First-principles data

formula & method & remark & result \\
\hline
InxAl1−xN (x = 0.125)/AlxGa1−xN (x = 0.3125) heterostructure, coherently strained to (0001)-oriented GaN & HSE06+SOC & - & CBO (Al0.3125Ga0.6875N − In0.125Al0.875N) -0.314 eV; calculated bandgap of In0.125Al0.875N 4.338 eV; calculated bandgap of Al0.3125Ga0.6875N 3.795 eV \\
ZnxCd1−xSe (x = 0.4375)/Cd0.8125Mg0.1875S0.625Se0.375 heterostructure, coherently strained to (001)-oriented InP & HSE06+SOC & - & CBO (Cd0.8125Mg0.1875S0.625Se0.375 − Zn0.4375Cd0.5625Se) 0.0115 eV; VBO (Zn0.4375Cd0.5625Se − Cd0.8125Mg0.1875S0.625Se0.375) 0.408 eV; calculated bandgap of Zn0.4375Cd0.5625Se 1.68 eV; calculated bandgap of Cd0.8125Mg0.1875S0.625Se0.375 2.10 eV \\
In0.6875Ga0.3125As0.875Sb0.125/AlxGa1−xSb (x = 0.25) heterostructure, coherently strained to (001)-oriented InAs & HSE06+SOC & - & CBO (Al0.25Ga0.75Sb − In0.6875Ga0.3125As0.875Sb0.125) 1.059 eV; calculated bandgap of Al0.25Ga0.75Sb 0.898 eV \\
β-In0.25Ga1.75O3/β-Al0.25Ga1.75O3 on β-Al0.25Ga1.75O3(001) & a dielectric-dependent hybrid+SOC & - & CBO (β-Al0.25Ga1.75O3 − β-In0.25Ga1.75O3) 0.395 eV; calculated bandgap of β-In0.25Ga1.75O3 4.898 eV; calculated bandgap of β-Al0.25Ga1.75O3 5.297 eV \\
InAs1−xPx (x = 0.375)/In0.875Ga0.125As0.3125P0.6875 heterostructure, coherently strained to (001)-oriented InP & HSE06+SOC & - & CBO (In0.875Ga0.125As0.3125P0.6875 − InAs0.625P0.375) 0.155 eV; VBO (InAs0.625P0.375 − In0.875Ga0.125As0.3125P0.6875) 0.213 eV; calculated bandgap of InAs0.625P0.375 0.697 eV; calculated bandgap of In0.875Ga0.125As0.3125P0.6875 1.06 eV \\
ZnxMg1−xTe (x = 0.8125)/aluminum antimonide heterostructure, coherently strained to (110)-oriented GaSb & HSE06+SOC & this method failed a lab check: barrier for electrons & CBO (AlSb − Zn0.8125Mg0.1875Te) -0.067 eV \\
Si1−xGex (x = 0.9375)/AlAs1−xSbx (x = 0.125) heterostructure, coherently strained to (110)-oriented Ge & HSE06+SOC & this method failed a lab check: barrier for electrons & CBO (AlAs0.875Sb0.125 − Si0.0625Ge0.9375) -0.050 eV \\
KNbO3/La0.5Bi0.5ScO3 on CaHfO3(001) & a dielectric-dependent hybrid+SOC & this method failed a lab check: barrier for electrons & CBO (La0.5Bi0.5ScO3 − KNbO3) 1.68 eV \\
β-(AlxGa1−x)2O3 (x = 0.25)/β-(AlxGa1−x)2O3 (x = 0.625) heterostructure, coherently strained to (−201)-oriented β-Al0.25Ga1.75O3 & a dielectric-dependent hybrid+SOC & - & CBO (β-Al1.25Ga0.75O3 − β-Al0.5Ga1.5O3) 0.705 eV; calculated bandgap of β-Al0.5Ga1.5O3 5.489 eV; calculated bandgap of β-Al1.25Ga0.75O3 6.442 eV \\
AlAs1−xPx (x = 0.125)/InxGa1−xP (x = 0.5) heterostructure, coherently strained to (001)-oriented AlAs0.875P0.125 & HSE06+SOC & - & CBO (In0.5Ga0.5P − AlAs0.875P0.125) 0.105 eV; VBO (AlAs0.875P0.125 − In0.5Ga0.5P) -0.147 eV; calculated bandgap of AlAs0.875P0.125 1.990 eV; calculated bandgap of In0.5Ga0.5P 1.949 eV \\
BaxSr1−xHfO3 (x = 0.5)/La0.5Bi0.5In0.5Y0.5O3 heterostructure, coherently strained to (001)-oriented La0.5Bi0.5In0.5Y0.5O3 & a dielectric-dependent hybrid+SOC & this method failed a lab check: barrier for electrons & CBO (La0.5Bi0.5In0.5Y0.5O3 − Ba0.5Sr0.5HfO3) -0.804 eV \\
NaNbO3/PbGeO3 on PbGeO3(001) & a dielectric-dependent hybrid+SOC & this method failed a lab check: barrier for electrons & CBO (PbGeO3 − NaNbO3) -1.712 eV \\